Compound & Symmetry & Functional & Result \\
\hline
monoclinic LaFeSiO$_5$ & C2/c & DFT (r2SCAN) & theoretical density 5.18 g/cc; decomposition energy (negative if stable) 31 meV per atom; E$_{coh}$ 6.33 eV per atom \\
monoclinic Cs$_2$Zr$_5$Xe$_3$S$_{10}$ & C2/m & DFT (r2SCAN) & theoretical density 4.33 g/cc; E$_{coh}$ 4.51 eV per atom; electronic DOS g(E$_F$) 0.35 per eV per atom \\